Calculated properties

Within OFR2, hexagonal Co7Pt (P-6m2) is found to have a total magnetic moment per formula unit of 11.90 μB.
Within r²SCAN, monoclinic Ni3TcGe4 (Pm) is found to have a total magnetic moment per formula unit of 0.00 μB.
MnZn (P4/mmm) was studied in LDA (remark: another spin order may be lower), where its total magnetic moment per formula unit equals 3.04 μB.
tetragonal Co2NbMg (P4/mmm) was studied in LDA, where its total magnetic moment per formula unit equals 0.04 μB.
monoclinic LiBeSO4F (Cc) was studied in r²SCAN, where its total magnetic moment per formula unit equals 0.00 μB.
Within r²SCAN, Ga2O (P-3m1) is found to have a total magnetic moment per formula unit of 0.00 μB.
Within LDA, tetragonal AlInMn2 (P4/mmm) (remark: doubtful: the cells may differ in a second way, such as a distortion that only some of them made, so their differences needn't come from the stated change; another spin order may be lower) is found to have a total magnetic moment per formula unit of 5.07 μB.
hexagonal GaCrVN (P63mc) was studied in r²SCAN, where its total magnetic moment per formula unit equals 0.00 μB.
Within r2SCAN+D4, tetragonal HgBr4 (I4/m) is found to have a total magnetic moment per formula unit of 0.00 μB.
Ca3Ta2O8 (I41/a) was studied in r²SCAN, where its total magnetic moment per formula unit equals 0.00 μB.
Cs4IO(IO3)3 (P1) was studied in r2SCAN+rVV10, where its total magnetic moment per formula unit equals 0.00 μB.
Within r2SCAN+U, monoclinic CrFe4O8 (Cm) is found to have a total magnetic moment per formula unit of 0.00 μB.
cubic IrMnTaTi (F-43m) was studied in TPSS, where its total magnetic moment per formula unit equals 0.01 μB.
Within r²SCAN, rhombohedral ZnCN2 (R-3m) is found to have a total magnetic moment per formula unit of 0.00 μB.
Within r²SCAN, FeNiPt (Cm) is found to have a total magnetic moment per formula unit of 4.3 μB.
Within r2SCAN+rVV10, trigonal HgKCs3Se3 (P31c) is found to have a total magnetic moment per formula unit of 0.00 μB.
Within r²SCAN, rhombohedral Y3CNF2 (R3m) is found to have a total magnetic moment per formula unit of 0.00 μB.
trigonal ThAcO2N (P-3m1) was studied in r2SCAN+rVV10, where its total magnetic moment per formula unit equals 0.00 μB.
Within GGA-PBEsol, tetragonal Nd2O2Te (I4/mmm) (remark: other calculations of this phase find no net moment) is found to have a total magnetic moment per formula unit of 6.0 μB.
Within r²SCAN, orthorhombic Al10Fe2U (Cmcm) is found to have a total magnetic moment per formula unit of 0.00 μB.
Within r²SCAN, trigonal BiBaNaF6 (P3) is found to have a total magnetic moment per formula unit of 0.00 μB.
Within r²SCAN, NaFe2S3 (P21/m) is found to have a total magnetic moment per formula unit of 0.00 μB.
hexagonal HgPbF6 (P-6) was studied in r²SCAN, where its total magnetic moment per formula unit equals 0.00 μB.
Within HSE, tetragonal Cu2Pd5Cr (I4/mmm) (remark: not the ground state; doubtful: the cell isn't fully relaxed) is found to have a total magnetic moment per formula unit of 3.27 μB.
Within r2SCAN+rVV10, triclinic TiNi3Te5 (P-1) (remark: the magnetic order is undecided) is found to have a total magnetic moment per formula unit of 0.29 μB.
Within r²SCAN, rhombohedral Mn7Nb2Ta4H3 (R32) is found to have a total magnetic moment per formula unit of 0.00 μB.
orthorhombic Ti3K2F11 (Amm2) was studied in r2SCAN+U, where its total magnetic moment per formula unit equals 0.00 μB.
orthorhombic TiCa2O4 (Pbam) was studied in r²SCAN, where its total magnetic moment per formula unit equals 0.00 μB.
Within r2SCAN+U, harmunite (Fe2CaO4) is found to have a total magnetic moment per formula unit of 0.00 μB.
Within GGA-PBEsol, tetragonal Ni2SeO (P4/mmm) (remark: another spin order may be lower) is found to have a total magnetic moment per formula unit of 0.58 μB.
monoclinic GaFeCuO4 (C2/c) was studied in r²SCAN, where its total magnetic moment per formula unit equals 0.00 μB.
Within GGA-PBEsol, Ni2MnIn (Fm-3m) is found to have a total magnetic moment per formula unit of 4.27 μB.